Calculated properties

| crystal | symmetry | theory | remark | result | experiment |
|---|---|---|---|---|---|
| CaY$_{2}$Pt$_{3}$ | P4/mmm, no. 123 | r²SCAN | - | optical reflectivity R at 450 nm 41 %; optical reflectivity R at 550 nm 57 %; optical reflectivity R at 633 nm 63 %; optical reflectivity R at 650 nm 63 % | - |
| Ni2TiSn | Fm-3m | r²SCAN | - | d$_{NN}$(Ni–Sn) 2.63 Å; d$_{NN}$(Ni–Ti) 2.63 Å | - |
| xenon (Xe) | Fm$\bar{3}$m, no. 225 | rVV10 | - | calculated bandgap 5.7 eV | Xe (solid, Fm-3m): band gap = 9.28 eV (exciton absorption spectrum) |
| potassium selenide (K$_{2}$Se) | Pnma, no. 62 | r²SCAN+rVV10 | - | hole eff. mass (a direction) 3.6 m0; hole effective mass along the b axis 4.5 m0; effective hole mass along the crystallographic c axis 8.8 m0 | - |
| AlSiO$_{3}$(OH) | P2$_{1}$/c, no. 14 | r²SCAN | - | rms displacement of Al along the a axis at 298 K 0.055 Å; r.m.s. amplitude of vibration of aluminum parallel to the b axis at 298 K 0.060 Å; rms displacement of Al along c at 298 K 0.051 Å; rms displacement of H along the a axis at 298 K 0.126 Å; r.m.s. amplitude of vibration of hydrogen parallel to the b axis at 298 K 0.119 Å; rms displacement of H along c at 298 K 0.108 Å | - |
| Th$_{3}$PN$_{3}$ | R$\bar{3}$, no. 148 | AMSET without the carriers' screening of phonons (r²SCAN's bands fitted to HSE06's, with spin-orbit coupling) | - | hole mobility at 600 K (AMSET) 4 cm² V⁻¹ s⁻¹; AMSET-calculated p-type power factor maximized over carrier concentration at 600 K 7.9 μW/(cm K²); Seebeck coefficient calculated with AMSET at 600 K and a hole concentration of 10¹⁹ cm⁻³ 518 μV K⁻¹; dimensionless figure of merit at 600 K, optimized over hole concentration, for an assumed phonon thermal conductivity 0.41; AMSET hole mobility along the second-best axis at 600 K 2 cm² V⁻¹ s⁻¹; intrinsic hole–polar-phonon scattering rate at 600 K 228.2 per ps | - |
| amorphous Si$_{0.71}$Mg$_{0.29}$O$_{x}$ | - | r²SCAN+rVV10 | a learned potential made the glass; this method failed its lab check; its conductivities tend to be low | κ$_{AF}$ at 100 K 0.476 W/(m·K); κ$_{AF}$ at 150 K 0.678 W/(m·K); κ$_{AF}$ at 200 K 0.818 W/(m·K); κ$_{AF}$ at 250 K 0.917 W/(m·K); κ$_{AF}$ at 400 K 1.09 W/(m·K); κ$_{AF}$ at 500 K 1.15 W/(m·K) | - |
| VRh$_{5}$Ir$_{6}$ | Immm, no. 71 | r²SCAN | - | ε$_{2}$ at 0.5 eV excluding the intraband (Drude) term 278; ε$_{2}$ at 0.75 eV excluding the intraband (Drude) term 126; ε$_{2}$ at 1 eV excluding the intraband (Drude) term 83; ε$_{2}$ at 1.25 eV excluding the intraband (Drude) term 60; ε$_{2}$ at 1.5 eV excluding the intraband (Drude) term 52; ε$_{2}$ at 2 eV excluding the intraband (Drude) term 40 | - |